Computed values

[r2SCAN+rVV10] tetragonal HfGe7Se16 [P-4]: unit-cell volume (Z = 1) = 661.2 Å³
[LDA] orthorhombic Na2RbH3 [Immm]: volume of the conventional unit cell = 203.4 Å³, number of formula units Z = 2
[r2SCAN] rhombohedral Co4Si3B [R3]: cell volume V (hexagonal axes) = 239.5 Å³, number of formula units Z = 3
[PBEsol] B1 cadmium selenide: cell volume V = 179.0 Å³, number of atoms in the cell = 8, volume per atom = 22.37 Å³
[r2SCAN] tetragonal InPt2Li [I4/mmm]: cell volume = 123.8 Å³, number of atoms in the cell = 8
[HSEsol] Cs2SiSe4 [C2/m]: unit cell volume = 977.5 Å³, number of formula units Z = 4
[r2SCAN] FeZn2Al [I4/mmm]: cell volume V = 104.8 Å³, number of atoms in the cell = 8
[SevenNet-l3i5 (machine-learned potential)] Ga2PSb [P3m1]: volume of the conventional unit cell (4 atoms) = 99.36 Å³
[PBEsol] trigonal HgRbCsF6 [P3m1]: volume of the conventional unit cell (9 atoms) = 164.5 Å³, volume per atom = 18.28 Å³
[r2SCAN] LaGe [Cmcm]: conventional cell volume (16 atoms) = 431.0 Å³
[PBEsol] cubic cesium hexachlororuthenate(IV) [Fm-3m]: unit cell volume (Z = 4) = 1039 Å³
[r2SCAN+U] monoclinic neodymium oxytungstate [C2/c]: unit cell volume (72 atoms) = 1008 Å³
[vdW-DF3-opt1] rhombohedral In3N2 [R-3m]: unit cell volume (hexagonal axes, Z = 3) = 229.8 Å³
[r2SCAN+rVV10] orthorhombic Ba4P2O [Cmce]: cell volume = 880.0 Å³, number of formula units Z = 4
[PBEsol] cubic AlCo2Sc [Pm-3m]: conventional cell volume (Z = 4) = 205.7 Å³
[MACE-MPA-0 (machine-learned potential)] NiSiC [F-43m]: cell volume V (Z = 4) = 124.9 Å³
[LDA] cubic yttrium monoselenide [F-43m]: unit cell volume = 246.2 Å³, number of atoms in the cell = 8
[HSE06+D3] wurtzite-derived Mg2SbN3 [Cmc2_1]: unit cell volume (Z = 4) = 312.0 Å³, volume per atom = 13.00 Å³
[WC] tetragonal PdPtMg2 [I4/mmm]: unit cell volume = 124.2 Å³, number of atoms in the cell = 8
[PBEsol] tetragonal Nb5O4 [I4/m]: unit-cell volume (18 atoms) = 207.2 Å³, volume per atom = 11.51 Å³
[r2SCAN] cubic Ta2SrH6 [Fd-3m]: conventional cell volume (Z = 8) = 718.6 Å³, volume per atom = 9.980 Å³
[r2SCAN] tetragonal Cu2La3 [I4/mmm]: cell volume V (Z = 2) = 269.7 Å³
[r2SCAN] Zr2Ni [I4/mcm]: volume of the conventional unit cell (Z = 4) = 219.5 Å³
[r2SCAN] tetragonal HfCdCu2Se4 [I-42m]: unit cell volume = 389.4 Å³, number of formula units Z = 2, volume per atom = 24.34 Å³